{"formula": "Ti2W3N6", "sg": "P6_322", "case": "dilute O impurity", "xc": "r2SCAN meta-GGA", "ΔH_sol(O on N site) [eV]": -1.99, "E_sol(O_N) at the solubility limit [eV]": 1.55, "misfit volume of substitutional oxygen on the nitrogen sublattice [Å³]": 0.6}